Task: estimate the HSE result for an oxygen vacancy (VO) in orthorhombic strontium hafnium oxide SrHfO₃ in Pnma (Wyck. 4c, x/a = 0.48, y/b = 0.25, z/c = 0.57) (remark: further charges may be stable).
Answer: emission FWHM at room temperature for hole capture in charge state +1 0.63 eV